Calculated properties

## niobium-doped MoS$_{2}$ containing 30 mol% WS$_{2}$, with a dopant concentration of 10^20.7 cm⁻³, after growth in 10^−4 bar of hydrogen at 1100 °C and anion share 0.75 followed by annealing at 675 °C
r2SCAN results
remark: hydrogen from H2 or its compound with the anion, whichever gives it the lower chemical potential; in holes, at the solubility limit
log10 of the doping limit in cm⁻³: 20.84

## TiTaC (R3m)
PBE results
average volume per atom: 13.6 Å3/atom

## PdBaAs (P6$_{3}$/mmc)
r²SCAN results
total magnetic moment per atom: 0.00 μ_B/atom

## ordered In$_{0.8}$Ga$_{0.2}$As (Imm2), (0 1 0) surface plane, 10.8 Å thick layer
RPBE results
surface electron affinity (EA): 4.16 eV

## rock-salt ZrC (Fm-3m)
revPBE results
DOS near E$_{F}$ (about ±0.2 eV): 0.151 states/eV per atom
avg. Fermi velocity v$_{F}$: 5.647 10⁵ m/s

## ordered GdMg$_{0.5}$Hg$_{0.5}$ (Fm-3m)
r²SCAN results
formation energy per atom: -0.29 eV atom⁻¹

## CaMgO$_{2}$ (R-3m)
LDA+U results
lowest optical-branch frequency at the BZ center (negative for an imaginary mode): 220.5 cm⁻¹

## Mn$_{2}$OCl$_{2}$ (P-3m1)
r²SCAN results
mass density: 3.72 g/cc
decomposition energy ΔE$_{d}$ (compound minus competing phases): 111 meV/atom
cohesive energy of the solid: 4.00 eV atom⁻¹